DFT results

NiRhS₄ (#14) by DFT (r2SCAN) -> density of states at the Fermi level 0.46 per eV per atom
HfMn2SiC (Cmcm) by DFT (r2SCAN) -> density of states at the Fermi level 0.50 per eV per atom
La₄PSe₃ (#65) by r2SCAN+rVV10 -> density of states at the Fermi level 0.47 per eV per atom
La₈RuAu₅ (#82) by DFT (r2SCAN) -> density of states at the Fermi level 1.08 per eV per atom
YbFe2P2 (I4/mmm) by DFT (r2SCAN) -> density of states at the Fermi level 0.59 per eV per atom
Ca3Ni2Zn3 (Pnma) by DFT (r2SCAN) -> density of states at the Fermi level 0.47 per eV per atom
Rh₅CuGa₄ (#123) by DFT (r2SCAN) -> density of states at the Fermi level 0.30 per eV per atom
Rh₂SiSb (#11) by DFT (r2SCAN) -> density of states at the Fermi level 0.17 per eV per atom
BaCaZn₂Ge₂ (#164) by DFT (r2SCAN) -> density of states at the Fermi level 0.16 per eV per atom
La5V3O7Se6 (Pmmn) by DFT (r2SCAN) -> density of states at the Fermi level 0.34 per eV per atom
TmZrSb (#139) by DFT (r2SCAN) -> density of states at the Fermi level 0.93 per eV per atom
V₄CrGa (#12) by DFT (r2SCAN) -> density of states at the Fermi level 0.71 per eV per atom
Mn2FeGe3 (Cmmm) by DFT (r2SCAN) -> density of states at the Fermi level 0.38 per eV per atom
Pd₅Pt₂Au (#12) by DFT (r2SCAN) -> density of states at the Fermi level 1.42 per eV per atom
MgPtGa6 (C2/m) by DFT (r2SCAN) -> density of states at the Fermi level 0.32 per eV per atom
Ni5Rh2Pd2 (P-1) by DFT (r2SCAN) -> density of states at the Fermi level 1.02 per eV per atom